r2SCAN+rVV10 run on melt-quenched amorphous Ti₀.₁₈Si₀.₀₉Te₀.₇₃O₂ (remark: a learned potential made the glass) finished: density (d) = 4.992 g/cm3, elastic modulus = 47.216 GPa, avg. CN of cations = 4.241, average bond length = 1.916 Å, ΔEf = -1.648 eV per atom
r2SCAN+rVV10 run on MgAl₂Te₄ (space group No. 82) finished: theoretical density = 4.32 g/cm3, signed distance to the hull of all other phases (positive above) = -18 meV atom⁻¹, cohesive energy Ec = 3.43 eV per atom